Formula, Space group, Functional, Remark, Result
Na2IrF6, P-31m, rev-vdW-DF2, other calculations of this phase find no net moment, total magnetic moment 1.00 μB/formula unit
Li3Ge (lithium germanide), "P6_3/mcm, No. 193", r²SCAN, -, net moment 0.00 μB/formula unit
Co-Ni compound CoNi, "I4_1/amd, No. 141", r²SCAN, -, magnetic moment 2.55 μB per formula unit
HfGeTe2Se, "P2_1/m, No. 11", r2SCAN+rVV10, -, net magnetic moment 0.00 μB/formula unit
Y2TiCoSi2 (yttrium titanium cobalt silicide), "P-4m2, No. 115", GGA-PBEsol, another spin order may be lower, total magnetic moment per formula unit 0.91 μB
TaV3O4(PO4)4, "I4, No. 79", r2SCAN+U, -, magnetic moment 0.00 μB/formula unit
Dy3NiGaSe7 (dysprosium nickel gallium selenide), "P6_3, No. 173", r²SCAN, 4f moments left out, total magnetic moment 0.00 μB/formula unit
MgGa2SiN4, "Cmc2_1, No. 36", GGA-PBE, -, net magnetic moment 0.00 μB per formula unit
RbAgHgTe2 (rubidium silver mercury telluride), "P3m1, No. 156", HSEsol, -, net magnetic moment 0.00 μB/formula unit
Cu4Mn13Al11Te32 (copper manganese aluminum telluride), "P-4, No. 81", r2SCAN+rVV10, the magnetic order is undecided, magnetic moment 4.11 μB/formula unit
V2Pt9In, P4/mmm, r²SCAN, -, total magnetic moment 0.00 μB/formula unit
BaCS3, Pna21, r2SCAN+rVV10, -, total magnetic moment 0.00 μB/formula unit